[derived from displacements and Berry phases for the dielectric response (r2SCAN+U)] Cr5O12 (Pbcn): mean wavenumber of the polar vibrational modes = 425 cm-1